DFT results

HSE06 with spin-orbit coupling run on bismuth telluride Bi₈Te₃ (R-3m) finished: band gap by HSE06 with spin-orbit coupling = 0.00 eV, topological band gap by HSE06 = 0.00 eV
r2SCAN+SOC run on MgSO4 (Cmcm), electrons finished: Seebeck coefficient at 600 K (doping 1e+18 per cm³) = -494 μV/K, Seebeck coefficient at 600 K (doping 1e+19 per cm³) = -298 μV/K, Seebeck coefficient at 600 K (doping 1e+20 per cm³) = -124 μV/K
DFT-r2SCAN run on scandium selenide Sc₆Se₅ (C2/m) finished: absorption of a small sphere in water (400 to 700 nm) = 42 μm²/μm³, absorption of a small sphere in water (700 to 1350 nm) = 6.3 μm²/μm³
DFT-HSE06 run on Na2NiSnF8 (Cmmm) finished: sizes of the largest moments within atomic spheres (Ni) = 1.72 μB